Ga<sub>4</sub>TeSe<sub>3</sub> [P3m1, No. 156], substitutional I on the Se site (site 1 of 3), under +2.4% of biaxial strain in the (0001) plane, 1 in 12
functional: vdW-DF-cx
calculated energy gap between occupied and unoccupied states: 0.000 eV

spinel Cr<sub>2</sub>CoO<sub>4</sub> [Fd-3m, No. 227], neutral Cr vacancy defect, 28-atom cell
functional: PBEsol
calculated energy gap between occupied and unoccupied states: 0.000 eV

Ge3TiO8 [C2/m], Bi substituting for Ge (site 1 of 2), 11.1% Bi
functional: PBEsol
calculated energy gap between occupied and unoccupied states: 0.000 eV

Sn<sub>2</sub>Ge<sub>3</sub>Si<sub>3</sub> [P1, No. 1]
functional: r²SCAN+rVV10
calculated energy gap between occupied and unoccupied states: 0.085 eV

GaAs [P3m1, No. 156], substitutional Mn on the Ga site, 1 in 18
functional: LDA
calculated energy gap between occupied and unoccupied states: 0.000 eV

Ge<sub>2</sub>BiSb<sub>3</sub>Te<sub>8</sub> [P1, No. 1]
functional: PBE
calculated energy gap between occupied and unoccupied states: 0.131 eV

normal spinel SnZn<sub>2</sub>O<sub>4</sub>, neutral Zn-on-Sn antisite defect, 28-atom cell
functional: LDA
calculated energy gap between occupied and unoccupied states: 0.000 eV